compound & space group & functional & largest principal hole effective mass [m_0] & density of states effective mass of holes [m_0] & valence-band effective DOS at 300 K [per cm³] \\
\hline
Bi3InSe6 & R3m & HSE06 with spin–orbit coupling & 0.38 & 0.35 & 5.3e+18 \\